Calculated properties

Sb8O8BrCl3F4 in #1 was studied in HSE06 hybrid DFT, where its calculated direct band gap equals 4.30 eV.

Within HSE06 hybrid DFT, Rb2HgNp3S8 in #160 is found to have a calculated direct band gap of 2.30 eV.